First-principles data

Within PET-OMat-S (machine-learned potential), Rb2SBr4 [No. 139] is found to have a cell volume V of 562.5 Å³ and a number of formula units Z of 2.
Ta2PtTi3 intermetallic [No. 166] was studied in PET-OMat-S (machine-learned potential), where its cell volume V (hexagonal axes, 18 atoms) equals 305.3 Å³ and its volume per atom equals 16.96 Å³.
Sr2PdS3 (strontium palladium sulfide) [No. 71] was studied in PBEsol, where its cell volume V equals 277.9 Å³ and its number of atoms in the cell equals 12.
Within PBE+D3(BJ), NbTe2 (niobium telluride) [No. 194] is found to have a cell volume V of 153.5 Å³ and a number of formula units Z of 2.
AlNbO4 (aluminum niobium oxide) [No. 119] was studied in MACE-MPA-0 (machine-learned potential), where its cell volume V equals 143.7 Å³ and its number of formula units Z equals 2.
Within r2SCAN, In2GaAl2P5 [I-4m2] is found to have a cell volume V of 448.8 Å³ and a number of atoms in the cell of 20.
Within r2SCAN, AgIn2F7 (silver indium fluoride) [No. 166] is found to have a cell volume V (hexagonal axes) of 398.7 Å³, a number of formula units Z of 3 and a volume per atom of 13.29 Å³.
RhSn2 intermetallic [No. 140] was studied in LDA, where its cell volume V equals 227.1 Å³ and its number of atoms in the cell equals 12.
Ti4H5 (titanium hydride) [No. 166] was studied in r2SCAN, where its cell volume V (hexagonal axes, Z = 3) equals 239.5 Å³.
Within r2SCAN, Ca3CuZn2 [Pnma] is found to have a cell volume V (Z = 4) of 617.8 Å³.
TaRuRhGa intermetallic [No. 216] was studied in MS0, where its cell volume V (16 atoms) equals 233.3 Å³.
Within PET-MAD-S 1.6 (machine-learned potential), Al2GaPAs2 [No. 156] is found to have a cell volume V of 132.2 Å³ and a number of atoms in the cell of 6.
V2Be3B [P63/mmc] was studied in r2SCAN, where its cell volume V (Z = 2) equals 106.7 Å³ and its volume per atom equals 8.890 Å³.
Within HSE06+D3, PbI4 (lead iodide) [No. 121] is found to have a cell volume V (Z = 2) of 509.3 Å³ and a volume per atom of 50.93 Å³.
MgZnSe2 (magnesium zinc selenide) [No. 156] was studied in MACE-MPA-0 (machine-learned potential), where its cell volume V equals 305.6 Å³ and its number of formula units Z equals 3.
Within MACE-MPA-0 (machine-learned potential), Ca2Ir2O5 (calcium iridium oxide) [No. 123] is found to have a cell volume V of 119.4 Å³ and a number of formula units Z of 1.